Computed values

Calculations on Na$_{14}$LaTcSi$_4$O$_{20}$ (I-4, No. 82) with an optimally tuned hybrid (PBE-based) yield a tuned share of exact exchange at short range of 35.8 % and a spread of the Wannier function that it's tuned on of 2.15 Å².
With an optimally tuned hybrid (PBE-based), we obtain for SrCaLaBiO6 (Pc) a tuned share of exact exchange at short range of 21.9 % and a spread of the Wannier function that it's tuned on of 1.70 Å².